Calculated properties

Calculations on TaNi₅Cu₂ (I4/mmm) with r²SCAN yield a volume of the conventional unit cell (Z = 2) of 183.4 Å³.
With PET-MAD-S 1.6 (machine-learned potential), we obtain for InB₃N₄ (Pm) a volume of the conventional unit cell of 69.32 Å³ and a number of formula units Z of 1.
With r2SCAN+D3, we obtain for Ba₃NiTa₂O₉ (P3̄m1) a volume of the conventional unit cell of 201.4 Å³ and a number of formula units Z of 1.
Calculations on SrPb₂O₂I₂ (C2/m) with rVV10 yield a volume of the conventional unit cell (Z = 2) of 404.1 Å³.
Calculations on HgZn₄S₃Se₂ (R3m) with Stillinger-Weber (force field) yield a volume of the conventional unit cell (hexagonal axes) of 658.8 Å³ and a number of formula units Z of 3.
With r2SCAN+U+rVV10, we obtain for Li₂Co₃O₆ (Cc) a volume of the conventional unit cell (44 atoms) of 384.6 Å³.
Calculations on CrNbVO₆ (P4₂nm) with r2SCAN+U yield a volume of the conventional unit cell of 188.8 Å³ and a number of atoms in the cell of 18.
Calculations on 14H-SiC with r²SCAN yield a volume of the conventional unit cell of 289.1 Å³, a number of atoms in the cell of 28 and a volume per atom of 10.32 Å³.